According to Boltzmann equation in r2SCAN+rVV10, with Mg's mass set to 107.9, AgMgGaTe3 [Cm] (temperature: 300, mass of: Mg, mass: 107.9) has a share of the lattice thermal conductivity that is tunnelling between modes at 300 K by the Boltzmann equation in r2SCAN, with one element's mass changed of 3.72 %, a share of the heat-carrying phonons' scattering that is by four-phonon collisions at 300 K by the Boltzmann equation in r2SCAN, with one element's mass changed of 26.4 %, a free path beyond which half of the heat is carried at 300 K by the Boltzmann equation in r2SCAN, with one element's mass changed of 41.6 nm, a lattice thermal conductivity along a at 300 K by the Boltzmann equation in r2SCAN, with one element's mass changed of 1.64 W/(m K), a lattice thermal conductivity along b at 300 K by the Boltzmann equation in r2SCAN, with one element's mass changed of 2.29 W/(m K) and a lattice thermal conductivity along c at 300 K by the Boltzmann equation in r2SCAN, with one element's mass changed of 1.65 W/(m K). According to Boltzmann equation in r2SCAN+rVV10, with Ag's mass set to 6.9, chalcopyrite silver aluminium telluride (temperature: 300, mass of: Ag, mass: 6.9) has a share of the lattice thermal conductivity that is tunnelling between modes at 300 K by the Boltzmann equation in r2SCAN, with one element's mass changed of 2.84 %, a share of the heat-carrying phonons' scattering that is by four-phonon collisions at 300 K by the Boltzmann equation in r2SCAN, with one element's mass changed of 21.3 %, a free path beyond which half of the heat is carried at 300 K by the Boltzmann equation in r2SCAN, with one element's mass changed of 53.6 nm, a lattice thermal conductivity along a at 300 K by the Boltzmann equation in r2SCAN, with one element's mass changed of 3.81 W/(m K), a lattice thermal conductivity along b at 300 K by the Boltzmann equation in r2SCAN, with one element's mass changed of 3.81 W/(m K) and a lattice thermal conductivity along c at 300 K by the Boltzmann equation in r2SCAN, with one element's mass changed of 3.36 W/(m K). According to Boltzmann equation in r2SCAN, with Hf's mass set to 89, scheelite-type hafnium germanate (temperature: 300, grain: 20, mass of: Hf, mass: 89.0) has a share of the lattice thermal conductivity that is tunnelling between modes at 300 K by the Boltzmann equation in r2SCAN, with one element's mass changed of 2.70 %, a share of the heat-carrying phonons' scattering that is by four-phonon collisions at 300 K by the Boltzmann equation in r2SCAN, with one element's mass changed of 1.9 %, a free path beyond which half of the heat is carried at 300 K by the Boltzmann equation in r2SCAN, with one element's mass changed of 36.2 nm, a lattice thermal conductivity along a at 300 K by the Boltzmann equation in r2SCAN, with one element's mass changed of 16.44 W/(m K), a lattice thermal conductivity along b at 300 K by the Boltzmann equation in r2SCAN, with one element's mass changed of 16.44 W/(m K) and a lattice thermal conductivity along c at 300 K by the Boltzmann equation in r2SCAN, with one element's mass changed of 10.13 W/(m K). At the Boltzmann equation in r2SCAN, with O's mass set to 58.7 level, Lu3GaO6 [R-3] (temperature: 300, mass of: O, mass: 58.7) shows a share of the lattice thermal conductivity that is tunnelling between modes at 300 K by the Boltzmann equation in r2SCAN, with one element's mass changed of 7.18 %, a share of the heat-carrying phonons' scattering that is by four-phonon collisions at 300 K by the Boltzmann equation in r2SCAN, with one element's mass changed of 2.8 %, a free path beyond which half of the heat is carried at 300 K by the Boltzmann equation in r2SCAN, with one element's mass changed of 46.8 nm, a lattice thermal conductivity along a at 300 K by the Boltzmann equation in r2SCAN, with one element's mass changed of 6.59 W/(m K), a lattice thermal conductivity along b at 300 K by the Boltzmann equation in r2SCAN, with one element's mass changed of 6.59 W/(m K) and a lattice thermal conductivity along c at 300 K by the Boltzmann equation in r2SCAN, with one element's mass changed of 5.87 W/(m K). At the Boltzmann equation in r2SCAN, with Cd's mass set to 24.3 level, Cu2CdSiSe4 [I-42m] (temperature: 300, mass of: Cd, mass: 24.3) shows a share of the lattice thermal conductivity that is tunnelling between modes at 300 K by the Boltzmann equation in r2SCAN, with one element's mass changed of 3.16 %, a share of the heat-carrying phonons' scattering that is by four-phonon collisions at 300 K by the Boltzmann equation in r2SCAN, with one element's mass changed of 16.7 %, a free path beyond which half of the heat is carried at 300 K by the Boltzmann equation in r2SCAN, with one element's mass changed of 107.0 nm, a lattice thermal conductivity along a at 300 K by the Boltzmann equation in r2SCAN, with one element's mass changed of 3.88 W/(m K), a lattice thermal conductivity along b at 300 K by the Boltzmann equation in r2SCAN, with one element's mass changed of 3.88 W/(m K) and a lattice thermal conductivity along c at 300 K by the Boltzmann equation in r2SCAN, with one element's mass changed of 3.18 W/(m K).